Computed values

Task: estimate the DFT-r2SCAN result for inverse spinel magnesium indium oxide (P4122).
Answer: specific heat capacity at 300 K 0.433 J/(g K)